We ran r2SCAN+rVV10 with HSE06 band edges on Al substituting for Zn in magnesium zinc telluride Mg₂ZnTe₃ (space group Cc, no. 9) (defect formation energy minimized over growth conditions) and found that its defect formation energy with EF halfway between the VBM and CBM is 0.13 eV.
We ran r2SCAN with HSE06 band edges on Se on P's site in AlSiP (space group P3m1) (site 1b at 1/3 2/3 0.09, in the growth that favours it most) and found that its defect formation energy with EF halfway between the VBM and CBM is 0.11 eV.